When Y6Ag5Au (Cmmm) is calculated with r²SCAN, the E above hull is 1 meV atom⁻¹, the atomization energy per atom is 3.97 eV/atom, the density of states at the Fermi level is 0.59 per eV per atom, the γ_band is 16.8 mJ/(mol K²), the mass per unit volume is 7.43 g/cm³ and the ΔEf with SOC is -0.436 eV/atom.
We ran r²SCAN on Ti2Rh3Sn (P-3m1) and found that its E above hull is 50 meV atom⁻¹, its atomization energy per atom is 5.57 eV/atom, its density of states at the Fermi level is 0.73 per eV per atom, its γ_band is 10.38 mJ/(mol K²), its mass per unit volume is 9.31 g/cm³ and its ΔEf with SOC is -0.746 eV/atom.
We ran r²SCAN on CaSc4Cu5 (P4/mmm) and found that its E above hull is 26 meV atom⁻¹, its atomization energy per atom is 3.98 eV/atom, its density of states at the Fermi level is 0.60 per eV per atom, its γ_band is 14.2 mJ/(mol K²) and its mass per unit volume is 5.01 g/cm³.
When MgSc2Zr3N6 (C2/m) is calculated with r²SCAN, the E above hull is 19 meV atom⁻¹, the atomization energy per atom is 6.56 eV/atom, the density of states at the Fermi level is 0.20 per eV per atom, the γ_band is 5.6 mJ/(mol K²) and the mass per unit volume is 5.62 g/cm³.